Computed values

Formula & Space group & Functional & Formation enthalpy [eV per atom] \\
\hline
Sr₂Rh₂Ni & Immm, No. 71 & DFT (PBEsol) & -0.12 \\